K4In14Bi9 (R3m) | r²SCAN+rVV10 | total magnetic moment 0.00 μB/formula unit
KPt6TlB2 (potassium platinum thallium boride) (P6/mmm) | DFT (r2SCAN) | total magnetic moment 0.00 μB/formula unit
Mn3Co3GaGe (manganese cobalt gallium germanide) (P4mm) | DFT-PBEsol (remark: another spin order may be lower) | total magnetic moment 9.43 μB/formula unit
Ca2BeSi3 (calcium beryllium silicide) (P6/mmm) | DFT (r2SCAN) | total magnetic moment 0.00 μB/formula unit